Computed values

Task: estimate the AMSET (r2SCAN's bands fitted to HSE06's, with spin-orbit coupling) result for ordered Cd$_{0.5}$Zn$_{0.5}$Te [P$\bar{4}$m2] (temperature: 300, bands: hse06, carriers: electrons, doping: 19).
Answer: μ$_e$ (AMSET, 300 K) 596 cm2/V·s, second-best-axis μ$_n$ at 300 K computed with AMSET 608 cm2/V·s, Fröhlich scattering fraction for electrons in the impurity-free crystal at 300 K 97 %, polar optical phonon scattering rate of electrons in the pure crystal at 300 K 24.9 per ps, μ$_e$ (n = 10¹⁹ cm⁻³, 300 K, AMSET) 544 cm2/V·s and electrical conductivity at an electron concentration of 10¹⁹ cm⁻³ and 300 K (AMSET) 872 S/cm